DFT results

Compound, Space group, Functional, Result
ScNbO4, Cmc21, LDA, conventional cell volume 294.8 Å³; number of atoms in the cell 24; volume per atom 12.28 Å³
Bi, Im-3m, rSCAN, conventional cell volume 62.18 Å³; number of atoms in the cell 2
In2Cu3Sb, Amm2, r2SCAN, conventional cell volume (Z = 2) 225.1 Å³
AlBNP, P-6m2, PBE+D3, conventional cell volume (4 atoms) 61.60 Å³
Al4PdSr, Pmma, r2SCAN, conventional cell volume 241.2 Å³; number of formula units Z 2; volume per atom 20.10 Å³
Ga4BP5, I-4m2, r2SCAN, conventional cell volume (Z = 2) 367.5 Å³
BiScK2Te4, P2/m, SCAN, conventional cell volume 276.8 Å³; number of formula units Z 1
Se, Pmma, PBEsol, conventional cell volume 87.31 Å³; number of atoms in the cell 4
SnThK2S4, P2/m, r2SCAN+SOC, conventional cell volume 225.0 Å³; number of atoms in the cell 8; volume per atom 28.12 Å³
In2Au9La, R-3m, r2SCAN, conventional cell volume (hexagonal axes) 742.7 Å³; number of atoms in the cell 36
Ti2CGa MAX phase, P63/mmc, PBEsol, conventional cell volume (8 atoms) 106.8 Å³; volume per atom 13.34 Å³
Ti2Zr2Se3S5, Cm, HSE06+D3(BJ), conventional cell volume 493.0 Å³; number of formula units Z 2
ZnGa3, Pm-3m, PET-OMat-S (machine-learned potential), conventional cell volume 71.49 Å³; number of formula units Z 1
Li3Cl2At, Imm2, OFR2, conventional cell volume 288.6 Å³; number of atoms in the cell 12
CoV2, I4/mcm, r2SCAN, conventional cell volume (Z = 4) 148.7 Å³; volume per atom 12.39 Å³
Pa2NiB10, Pbam, r2SCAN, conventional cell volume (26 atoms) 250.1 Å³
Hf3S4Se2, P-3m1, SevenNet-l3i5+D3(BJ) (machine-learned potential), conventional cell volume 202.9 Å³; number of formula units Z 1; volume per atom 22.54 Å³
NaH3Se2O6, P2_1/c, PBE+D3, conventional cell volume 285.1 Å³; number of formula units Z 2
AuSr2As, Fm-3m, MACE-MPA-0 (machine-learned potential), conventional cell volume 452.9 Å³; number of formula units Z 4; volume per atom 28.31 Å³
MoBiSmO5, P-1, r2SCAN+rVV10, conventional cell volume (Z = 4) 436.5 Å³
V3Zr2CsO12, P2_13, r2SCAN, conventional cell volume (Z = 4) 1261 Å³
CsLaCdTe3, Cmcm, HSE06+D3, conventional cell volume (Z = 4) 888.7 Å³
wurtzite InN, -, PBEsol, conventional cell volume 63.13 Å³; number of formula units Z 2; volume per atom 15.78 Å³
Cu2BaO2, I4_1/amd, CHGNet 0.3.0 (machine-learned potential), conventional cell volume 337.0 Å³; number of formula units Z 4; volume per atom 16.85 Å³